Simulation summary

Compound & Symmetry & Functional & Result \\
\hline
InNbS4 & P-6m2 & PBE+D3(BJ) & volume of the conventional unit cell (Z = 1) 120.3 Å³ \\
monoclinic NaTlV2O6 & C2/c & PBE+U & volume of the conventional unit cell 662.8 Å³; number of atoms in the cell 40; volume per atom 16.57 Å³ \\
trigonal Sb3TeS2 & P-3m1 & r²SCAN+D4 & volume of the conventional unit cell 335.2 Å³; number of atoms in the cell 12 \\
trigonal Hg3Cd5S7Se & P3m1 & Stillinger-Weber (force field) & volume of the conventional unit cell 404.7 Å³; number of formula units Z 1 \\
Zr2RhIrAs2 & Pm & r2SCAN & volume of the conventional unit cell (Z = 4) 453.6 Å³ \\
Cu3Au-type NbIr3 & - & PBE & volume of the conventional unit cell (Z = 1) 60.31 Å³ \\
MnGaAl2 & I4/mmm & r2SCAN & volume of the conventional unit cell (8 atoms) 117.0 Å³; volume per atom 14.62 Å³ \\
rhombohedral In3Ga2P3As2 & R3m & MACE-MPA-0 (machine-learned potential) & volume of the conventional unit cell (hexagonal axes) 765.2 Å³; number of atoms in the cell 30; volume per atom 25.51 Å³ \\
orthorhombic La2VTe4 & Pbam & PBE & volume of the conventional unit cell (Z = 2) 453.6 Å³ \\
monoclinic V2PdAg & C2/m & r²SCAN+rVV10 & volume of the conventional unit cell (Z = 2) 114.4 Å³; volume per atom 14.29 Å³ \\
orthorhombic LaNiRhIn & Pmma & r2SCAN & volume of the conventional unit cell (Z = 2) 162.6 Å³ \\
trigonal VZr2Se6 & P-31m & HSE06+D3(BJ) & volume of the conventional unit cell 199.9 Å³; number of atoms in the cell 9; volume per atom 22.21 Å³ \\